First-principles data

hexagonal BaCuNiSi (#187) by r2SCAN => imaginary part of the interband dielectric function at 3 eV 5.5, imaginary part of the interband dielectric function at 5 eV 4.8
tetragonal Ca7Ni4Sn13 (#83) by r2SCAN => imaginary part of the interband dielectric function at 0.5 eV 67, imaginary part of the interband dielectric function at 0.75 eV 45, imaginary part of the interband dielectric function at 1 eV 35, imaginary part of the interband dielectric function at 1.25 eV 30, imaginary part of the interband dielectric function at 1.5 eV 26, imaginary part of the interband dielectric function at 2 eV 20